Computed values

Crystal & System & Method & Remark & Result \\
\hline
tungsten substitution for titanium at the Ti$_5$Si$_3$(0001)/Si(111) interface & 2D concentration of 1.95×10¹⁴ atoms per cm² & r2SCAN & the contact is strongly strained; an idealized interface; this method failed its lab check & energy to transfer the dopant from the Ti$_5$Si$_3$ interior to the interface 0.10 eV \\
N in place of Ge or Si at the interface of CoSi2(001) on Si0.5Ge0.5(001) & 1.62×10¹⁴ per cm² & r2SCAN & another sort of site lies lower; the contact is strongly strained; an idealized interface; this method failed its lab check & energy to transfer the dopant from the Si$_{0.5}$Ge$_{0.5}$ interior to the interface -2.74 eV; energy to transfer the dopant from the CoSi$_2$ interior to the interface -4.19 eV; site-energy difference ΔE (CoSi$_2$ interior − Si$_{0.5}$Ge$_{0.5}$ interior) 1.45 eV \\